Computed values

Cs4Ta2S11 in Pca21 | r2SCAN+rVV10 | conduction-band effective mass along c: 1.4 m_0 | electron mass parallel to the b-axis: 3.4 m_0 | electron effective mass along the a axis: 6.1 m_0
Li2AcPO in Cmcm | r²SCAN | electron effective mass along the a axis: 0.39 m_0 | conduction-band effective mass along c: 0.41 m_0 | electron mass parallel to the b-axis: 2.0 m_0
O6OsScSr2 in P2_1/c, #14 | r²SCAN | electron mass parallel to the b-axis: 0.48 m_0 | electron effective mass along the a axis: 0.53 m_0
O9P3V in P2_12_12_1, #19 | r2SCAN+U | conduction-band effective mass along c: 16 m_0 | electron mass parallel to the b-axis: 22 m_0 | electron effective mass along the a axis: 48 m_0
Br8Ga2Pb in C2/m, #12 | r2SCAN+rVV10 | effective electron mass at 3° to the a* axis: 0.51 m_0 | electron mass parallel to the b-axis: 0.79 m_0 | conduction-band effective mass at 3° from the c axis: 2.3 m_0
GeS3Sn in P2_1/c, #14 | r2SCAN+rVV10 | conduction-band effective mass at 6° from the c axis: 0.59 m_0 | electron mass parallel to the b-axis: 1.4 m_0 | effective electron mass at 6° to the a* axis: 1.8 m_0
Cu2Fe2O5Se2Sr3 in I4/mmm, #139 | r²SCAN | m_e* in the ab plane: 15 m_0
C12H34B12N4 in P-1, #2 | r2SCAN+rVV10 | electron effective mass m_e* at 8° to [11−1]: 8.5 m_0 | electron effective mass m_e* at 15° to [1−11]: 18 m_0 | electron effective mass m_e* at 21° to [011]: 32 m_0
NpS6Tl8 in R-3, #148 | r2SCAN+rVV10 | m_e* in the ab plane: 5.8 m_0 | conduction-band effective mass along c: 5.1 m_0
Bi3MnS6 in P2_1/m, #11 | r²SCAN | electron mass parallel to the b-axis: 0.89 m_0 | conduction-band effective mass at 5° from the c axis: 3.3 m_0 | effective electron mass at 5° to the a* axis: 5.1 m_0
C10H16Cl2Si2 in P2_1/c, #14 | r2SCAN+rVV10 | electron effective mass m_e* at 24° to [101]: 11 m_0 | electron mass parallel to the b-axis: 12 m_0 | electron effective mass m_e* at 11° to [10−1]: 42 m_0
Ba2O28S8Si in P2_1/c, #14 | r²SCAN | electron effective mass m_e* at 16° to [10−1]: 0.78 m_0 | m_e* perpendicular to that axis: 0.82 m_0